Calculated properties

When Co2TiO4 [Imma] is calculated with r2SCAN+U, the bulk over shear modulus is 2.81, the longitudinal sound speed is 7.16 km/s, the transverse sound speed is 3.52 km/s, the mean sound speed is 3.95 km/s, the Debye temperature is 532 K and the minimum lattice thermal conductivity is 1.6 W/(m K). When Co2TiO4 (spinel, Fd-3m) is measured, the longitudinal speed of sound is 6.97 km/s (polycrystal) and the transverse speed of sound is 3.56 km/s (polycrystal).

When cubic ferric fluoride (FeF3) [Fd-3m] is calculated with r2SCAN+U, the bulk over shear modulus is 1.53, the longitudinal sound speed is 6.39 km/s, the transverse sound speed is 3.78 km/s, the mean sound speed is 4.18 km/s, the Debye temperature is 481 K and the minimum lattice thermal conductivity is 1.2 W/(m K).

We ran r2SCAN on rhombohedral BaMg2V2O8 [R-3] and found that its bulk over shear modulus is 1.56, its longitudinal sound speed is 5.74 km/s, its transverse sound speed is 3.38 km/s, its mean sound speed is 3.74 km/s, its Debye temperature is 476 K and its minimum lattice thermal conductivity is 1.3 W/(m K).

We ran r2SCAN on cubic Ni3AuO [Pm-3m] (remark: metallic, and in good metals electrons carry most of the heat) and found that its bulk over shear modulus is 2.55, its longitudinal sound speed is 4.48 km/s, its transverse sound speed is 2.27 km/s, its mean sound speed is 2.55 km/s, its Debye temperature is 335 K and its minimum lattice thermal conductivity is 0.98 W/(m K).

When RhAuBi4 [P4/mmm] is calculated with r2SCAN+rVV10 (remark: metallic, and in good metals electrons carry most of the heat), the bulk over shear modulus is 3.70, the longitudinal sound speed is 3.14 km/s, the transverse sound speed is 1.40 km/s, the mean sound speed is 1.58 km/s, the Debye temperature is 158 K and the minimum lattice thermal conductivity is 0.37 W/(m K).

When calcite-type vanadium(III) borate [R-3c] is calculated with r2SCAN+U, the bulk over shear modulus is 2.12, the longitudinal sound speed is 9.07 km/s, the transverse sound speed is 4.88 km/s, the mean sound speed is 5.45 km/s, the Debye temperature is 780 K and the minimum lattice thermal conductivity is 2.4 W/(m K).

When triclinic Zr13S24 [P-1] is calculated with r2SCAN (remark: metallic, and in good metals electrons carry most of the heat), the bulk over shear modulus is 1.42, the longitudinal sound speed is 4.51 km/s, the transverse sound speed is 2.72 km/s, the mean sound speed is 3.01 km/s, the Debye temperature is 315 K and the minimum lattice thermal conductivity is 0.69 W/(m K).

We ran r2SCAN on orthorhombic ScRuPtAl [Pmmm] (remark: metallic, and in good metals electrons carry most of the heat) and found that its bulk over shear modulus is 2.04, its longitudinal sound speed is 5.49 km/s, its transverse sound speed is 2.99 km/s, its mean sound speed is 3.33 km/s, its Debye temperature is 401 K and its minimum lattice thermal conductivity is 1.0 W/(m K).

When CaY2PtO6 [P21/c] is calculated with r2SCAN, the bulk over shear modulus is 2.59, the longitudinal sound speed is 5.84 km/s, the transverse sound speed is 2.95 km/s, the mean sound speed is 3.31 km/s, the Debye temperature is 423 K and the minimum lattice thermal conductivity is 1.2 W/(m K).

We ran r2SCAN on SrCa4Au5 [P4/mmm] (remark: metallic, and in good metals electrons carry most of the heat) and found that its bulk over shear modulus is 2.50, its longitudinal sound speed is 3.11 km/s, its transverse sound speed is 1.59 km/s, its mean sound speed is 1.78 km/s, its Debye temperature is 183 K and its minimum lattice thermal conductivity is 0.42 W/(m K).

When tetragonal copper(II) aluminate (CuAl2O4) [I4_1/amd] is calculated with r2SCAN, the bulk over shear modulus is 2.28, the longitudinal sound speed is 8.38 km/s, the transverse sound speed is 4.41 km/s, the mean sound speed is 4.93 km/s, the Debye temperature is 697 K and the minimum lattice thermal conductivity is 2.2 W/(m K).

When Ta6NbW5 [Immm] is calculated with r2SCAN (remark: metallic, and in good metals electrons carry most of the heat), the bulk over shear modulus is 3.74, the longitudinal sound speed is 4.40 km/s, the transverse sound speed is 1.95 km/s, the mean sound speed is 2.21 km/s, the Debye temperature is 255 K and the minimum lattice thermal conductivity is 0.70 W/(m K).